First-principles data

With r²SCAN, we obtain for alpha-Sn [Fd-3m] a spectral reflectance R(λ) at 450 nm of 46 %, a spectral reflectance R(λ) at 550 nm of 42 %, a spectral reflectance R(λ) at 633 nm of 43 % and a spectral reflectance R(λ) at 650 nm of 43 %.
Calculations on monoclinic ScHfFeGe₂ [C2/m] with GAM yield an electronic DOS in a window of about ±0.2 eV centered on the Fermi energy of 0.736 states/eV per atom.
With r²SCAN, we obtain for Mg2Ag7ZnSb2 [Cmmm] a D(E_F) with spin-orbit interaction of 0.31 per eV per atom.
Calculations on tetragonal BaIn₄Sn₂ [P4₂/mnm] with r²SCAN yield a CIELAB lightness of 89, a color coordinate a* of -1, a CIELAB yellow-blue coordinate b* of 1 and a C* (CIELAB color) of 2.
With PBEsol, we obtain for TiSiC2 [R3m] (remark: doubtful) an orientationally averaged electronic relative permittivity ε_r,∞ of 14.22 and a zero-frequency electronic refractive index (directional average) of 3.771.
Calculations on CoPdPt4 [P4/mmm] with r²SCAN yield a magnetisation μ_0M of 0.49 T and a spin polarization P at the Fermi energy of -38 %.
With r²SCAN, we obtain for cubic ScTaFe₄ [F-43m] a mean Bader charge on scandium atoms of 1.49 e, a mean Bader charge on tantalum atoms of 0.63 e and a mean Bader charge on iron atoms of -0.53 e.
With r²SCAN, we obtain for the Pt/InGaP₂(001) interface an interface energy E_int of -1.14 J/m2.
Calculations on orthorhombic BaAg₂Al₄ [Cmmm] with r²SCAN yield a Ba 5d partial density of states at the Fermi level per eV per Ba atom of 0.49, an Ag 4d partial density of states at the Fermi level per eV per Ag atom of 0.058 and an Al 3p partial density of states at the Fermi level per eV per Al atom of 0.32.
Calculations on Bi2CrO6 [Aea2] with r²SCAN yield a clamped-ion dielectric permittivity ε(∞) of 6.39, a phonon contribution to the static permittivity of 65.8, a refraction index of 2.53, a birefringence magnitude of 0.115, a sub-bandgap reflectance of 0.187 and an electronic contribution to the polarizability of 19.1 Å³ per formula unit.
With HSE06+D3(BJ), we obtain for monoclinic HfZrPtS₃Se₃ [Cm] a calculated minimum direct band gap of 1.457 eV and a median optical excitation energy of 3.941 eV.
With PBEsol, we obtain for tetragonal CaSn₄Te₅ [I4/m] (temperature: 300) a lattice thermal conductivity along the most conductive direction at 300 K from the Boltzmann transport equation with PBEsol of 2.88 W m⁻¹ K⁻¹, an average κ_L at 300 K without isotope scattering (PBEsol, phonon BTE) of 2.31 W m⁻¹ K⁻¹, a PBEsol-BTE ratio of four-phonon to total scattering for heat-transporting modes at T = 300 K of 20.6 %, a MFP above which phonons contribute half of κ_L at 300 K from the Boltzmann transport equation with PBEsol of 9.4 nm, an a-axis lattice thermal conductivity at 300 K (BTE, PBEsol) of 2.00 W m⁻¹ K⁻¹ and a lattice thermal conductivity along the b axis at 300 K from the Boltzmann transport equation with PBEsol of 2.00 W m⁻¹ K⁻¹.